We ran r2SCAN and r2SCAN+rVV10 on Mg3Ga2Se6 [R3] (remark: signs depend on the cell's orientation) and found that its clamped-ion electro-optic coefficient r11 is -2.16 pm/V, its clamped-ion electro-optic coefficient r33 is -2.11 pm/V, its clamped-ion electro-optic coefficient r51 is 0.55 pm/V, its clamped-ion electro-optic coefficient r13 is 0.55 pm/V, its clamped-ion electro-optic coefficient r41 is 0.00 pm/V and its clamped-ion electro-optic coefficient r22 is 0.00 pm/V. We ran r2SCAN on Li2Si2O5 (lithium disilicate) [Ccc2] (remark: signs depend on the cell's orientation) and found that its clamped-ion electro-optic coefficient r33 is -0.14 pm/V, its clamped-ion electro-optic coefficient r13 is 0.01 pm/V, its clamped-ion electro-optic coefficient r51 is 0.01 pm/V, its clamped-ion electro-optic coefficient r42 is -0.07 pm/V and its clamped-ion electro-optic coefficient r23 is -0.07 pm/V. We ran r2SCAN and r2SCAN+rVV10 on TeOF2 [P21] (remark: signs depend on the cell's orientation) and found that its clamped-ion electro-optic coefficient r32 is 0.31 pm/V, its clamped-ion electro-optic coefficient r12 is -0.07 pm/V, its clamped-ion electro-optic coefficient r52 is -0.30 pm/V, its clamped-ion electro-optic coefficient r43 is 0.29 pm/V, its clamped-ion electro-optic coefficient r22 is 0.32 pm/V and its clamped-ion electro-optic coefficient r63 is -0.29 pm/V. We ran r2SCAN on Na4Al3Ge3O12Br [P-43n] (remark: signs depend on the cell's orientation) and found that its clamped-ion electro-optic coefficient r41 is -0.50 pm/V. When MgZnTe2 [P-4m2] is calculated with r2SCAN and r2SCAN+rVV10 (remark: signs depend on the cell's orientation), the clamped-ion electro-optic coefficient r13 is 2.50 pm/V and the clamped-ion electro-optic coefficient r51 is 2.56 pm/V. We ran r2SCAN on CsBrO3 [R3m] (remark: signs depend on the cell's orientation) and found that its clamped-ion electro-optic coefficient r33 is -0.87 pm/V, its clamped-ion electro-optic coefficient r51 is -0.40 pm/V, its clamped-ion electro-optic coefficient r13 is -0.35 pm/V and its clamped-ion electro-optic coefficient r22 is 0.05 pm/V. When Si2(CN2)N2 [Aea2] is calculated with r2SCAN (remark: signs depend on the cell's orientation), the clamped-ion electro-optic coefficient r33 is 0.17 pm/V, the clamped-ion electro-optic coefficient r42 is -0.33 pm/V, the clamped-ion electro-optic coefficient r23 is -0.22 pm/V, the clamped-ion electro-optic coefficient r51 is -0.24 pm/V and the clamped-ion electro-optic coefficient r13 is -0.25 pm/V. We ran r2SCAN on Ca2ZnAsP [Cmc2_1] (remark: signs depend on the cell's orientation) and found that its clamped-ion electro-optic coefficient r23 is 0.23 pm/V, its clamped-ion electro-optic coefficient r51 is -0.27 pm/V, its clamped-ion electro-optic coefficient r42 is 0.22 pm/V, its clamped-ion electro-optic coefficient r13 is -0.27 pm/V and its clamped-ion electro-optic coefficient r33 is 0.92 pm/V. We ran r2SCAN and r2SCAN+rVV10 on ZnBeTe2 [R3m] (remark: signs depend on the cell's orientation) and found that its clamped-ion electro-optic coefficient r33 is -2.16 pm/V, its clamped-ion electro-optic coefficient r22 is 1.45 pm/V, its clamped-ion electro-optic coefficient r51 is 0.95 pm/V and its clamped-ion electro-optic coefficient r13 is 0.97 pm/V. We ran r2SCAN on Bi(SeO3)Cl [P212121] (remark: signs depend on the cell's orientation) and found that its clamped-ion electro-optic coefficient r52 is 0.49 pm/V, its clamped-ion electro-optic coefficient r63 is 0.45 pm/V and its clamped-ion electro-optic coefficient r41 is 0.41 pm/V. When CsVO2(SeO3) [P2_1] is calculated with r2SCAN (remark: signs depend on the cell's orientation), the clamped-ion electro-optic coefficient r22 is 1.96 pm/V, the clamped-ion electro-optic coefficient r43 is 0.49 pm/V, the clamped-ion electro-optic coefficient r12 is 0.98 pm/V, the clamped-ion electro-optic coefficient r32 is 0.47 pm/V, the clamped-ion electro-optic coefficient r61 is 0.97 pm/V and the clamped-ion electro-optic coefficient r41 is -0.92 pm/V. We ran r2SCAN on chalcopyrite silver indium sulfide [I-42d] (remark: signs depend on the cell's orientation) and found that its clamped-ion electro-optic coefficient r41 is -1.26 pm/V and its clamped-ion electro-optic coefficient r63 is -1.25 pm/V. We ran r2SCAN on MgCdS2 [Cm] (remark: signs depend on the cell's orientation) and found that its clamped-ion electro-optic coefficient r11 is 1.44 pm/V, its clamped-ion electro-optic coefficient r42 is -1.14 pm/V, its clamped-ion electro-optic coefficient r23 is -1.13 pm/V, its clamped-ion electro-optic coefficient r31 is -0.76 pm/V, its clamped-ion electro-optic coefficient r53 is -0.76 pm/V and its clamped-ion electro-optic coefficient r62 is -0.63 pm/V. We ran r2SCAN on Sc2TiO5 [Cmc21] (remark: signs depend on the cell's orientation) and found that its clamped-ion electro-optic coefficient r51 is -0.25 pm/V, its clamped-ion electro-optic coefficient r33 is -0.52 pm/V, its clamped-ion electro-optic coefficient r13 is -0.25 pm/V, its clamped-ion electro-optic coefficient r42 is -0.03 pm/V and its clamped-ion electro-optic coefficient r23 is -0.03 pm/V. When Na3AsS3 (sodium thioarsenite) [P2_13] is calculated with r2SCAN (remark: signs depend on the cell's orientation), the clamped-ion electro-optic coefficient r41 is -0.10 pm/V. When CdSiN2 [Pna2_1] is calculated with r2SCAN (remark: signs depend on the cell's orientation), the clamped-ion electro-optic coefficient r13 is -0.06 pm/V, the clamped-ion electro-optic coefficient r42 is 0.63 pm/V, the clamped-ion electro-optic coefficient r33 is -0.81 pm/V, the clamped-ion electro-optic coefficient r51 is -0.05 pm/V and the clamped-ion electro-optic coefficient r23 is 0.62 pm/V. When CaP [P-6m2] is calculated with r2SCAN (remark: signs depend on the cell's orientation), the clamped-ion electro-optic coefficient r22 is 1.10 pm/V. We ran r2SCAN on Li2BaSiO4 [P63cm] (remark: signs depend on the cell's orientation) and found that its clamped-ion electro-optic coefficient r33 is 0.96 pm/V, its clamped-ion electro-optic coefficient r51 is -0.25 pm/V and its clamped-ion electro-optic coefficient r13 is -0.25 pm/V. We ran r2SCAN on wurtzite gallium arsenide (remark: signs depend on the cell's orientation) and found that its clamped-ion electro-optic coefficient r33 is -3.70 pm/V, its clamped-ion electro-optic coefficient r51 is 1.12 pm/V and its clamped-ion electro-optic coefficient r13 is 1.17 pm/V.